Computed values

Compound  Symmetry  Method  Result
CoCrTa<sub>2</sub>  Fm-3m  LDA  cell volume V (Z = 4) 220.2 Å³
HfSrCO  R3m  PBE  unit cell volume (hexagonal axes) 183.0 Å³; number of formula units Z 3
Zn<sub>2</sub>KBO<sub>3</sub>Br<sub>2</sub>  R32  SevenNet-0 (machine-learned potential)  unit-cell volume (hexagonal axes) 631.3 Å³; number of atoms in the cell 27
In<sub>2</sub>PtNa  Fm-3m  PBE  volume of the conventional unit cell 319.5 Å³; number of formula units Z 4; volume per atom 19.97 Å³
half-Heusler SnPtHf  -  HSEsol  unit-cell volume (12 atoms) 248.9 Å³; volume per atom 20.74 Å³
PbS  P63mc  PET-OMAD-S (machine-learned potential)  cell volume (4 atoms) 104.5 Å³; volume per atom 26.11 Å³
Ni<sub>3</sub>As<sub>2</sub>O<sub>8</sub>  Cmce  r2SCAN+U+rVV10  cell volume (52 atoms) 540.8 Å³
Mo<sub>5</sub>VTa<sub>2</sub>  I4/mmm  PBEsol  conventional cell volume (Z = 2) 248.5 Å³
Sc<sub>5</sub>SeS<sub>4</sub>  Immm  HSE06  unit cell volume (20 atoms) 359.3 Å³
BiMg<sub>2</sub>O<sub>6</sub>As  Cmcm  HSE06  unit-cell volume (40 atoms) 526.4 Å³; volume per atom 13.16 Å³
LaF<sub>2</sub>I  R-3m  rVV10  unit-cell volume (hexagonal axes, Z = 6) 540.2 Å³
TcMg<sub>12</sub>As<sub>5</sub>N<sub>18</sub>  Cm  r2SCANh  cell volume V 864.0 Å³; number of formula units Z 2